Calculated properties

formula; space group; system; functional; result
O5 Sc2 Ti1; Pnma, no. 62; -; r²SCAN; "density 4.71 g/cm³; cohesive energy 6.94 eV/atom"
Al1 Cu1 Ga1 Hf1; Pmmm, no. 47; -; LDA; volume 15 Å³/atom
NbRh3; Pm-3m; Si substituting for Rh, 8.33% Si; r²SCAN; density of states within about 0.4 eV of the Fermi level 0.450 states/eV per atom
As4 Cd1 In2 Sn1; I-42m, no. 121; absolute temperature 300 K; r²SCAN+rVV10; "frequency below which heat is carried (50%) 31 cm-1; frequency below which heat is carried (90%) 76 cm-1"